Computed values

crystal  symmetry  functional  result
CaSnO3  R3m  DFT (LDA)  conventional cell volume (hexagonal axes, Z = 3) 193.4 Å³
ScGe3  P63/mmc  DFT-PBEsol  conventional cell volume (8 atoms) 143.4 Å³; volume per atom 17.92 Å³